When Cu2MgSiSe2S2 (space group C2) is calculated with DFT-r2SCAN, the bulk/shear modulus ratio is 2.53, the speed of longitudinal sound waves is 5.21 km/s, the transverse wave speed cT is 2.65 km/s, the average acoustic velocity is 2.97 km/s, the ΘD is 325 K and the κph,min is 0.79 W/m-K.
When Mg3Ge6P8 (space group P4332) is calculated with DFT-r2SCAN, the energy above the convex hull is 34 meV atom⁻¹, the cohesive energy (E_coh) is 3.54 eV/atom and the ρ is 3.32 g/cm^3.